Simulation summary

| Formula | Space group | Theory | Result |
|---|---|---|---|
| BaAg2BiS4 | I-42m | r2SCAN+rVV10 | ε″ (interband, 3 eV) 8.0; ε″ (interband, 5 eV) 6.2 |
| MgYAl | P-62m | DFT (PBEsol) | electronic DOS in a window of about ±0.2 eV centered on the Fermi energy 0.272 states/eV per atom |
| Ba<sub>2</sub>SiTe<sub>4</sub> | P2<sub>1</sub>/m | r2SCAN meta-GGA | shear modulus μ 11 GPa; E-modulus 28 GPa |
| BiMg<sub>2</sub>ScO<sub>6</sub> | R3 | r2SCAN meta-GGA | m<sub>e</sub>* in the ab plane 0.62 mₑ; electron m* (∥ c) 0.73 mₑ |